Formula & Space group & Case & Theory & Result \\
\hline
Fe5Co3 & Im-3m & j: 1.3, double counting: fixed, bands: r2scan, kelvin: 600 & r2SCAN+DMFT at 600 K with J = 1.3 eV and a fixed double counting & resistivity's change with a tenth of the assumed scattering rate 6 %; paramagnet's power factor at 600 K by DMFT 0.0 μW/(cm K²); paramagnet's electronic thermal conductivity at 600 K by DMFT 12.8 W/(m K) \\
CsDySnBr6 & P312 & - & r2SCAN+rVV10 shifted to the HSE06 gap & refractive index at 589 nm (across c) 1.96; refractive index at 589 nm (along c) 1.90 \\
Tl4AgNp3S8 & R-3m & - & r2SCAN+rVV10 & net spin moment (with spin-orbit coupling) 9.60 μB per formula unit \\
ZnAu2I4 & I-42m & - & r2SCAN+rVV10 shifted to the HSE06 gap & calculated onset above band gap 0.03 eV; onset of direct absorption at 10 per μm 3.24 eV; direct absorption at 589 nm 1.1 per μm; efficiency of an ideal solar cell 0.5 μm thick by direct absorption 19.7 % \\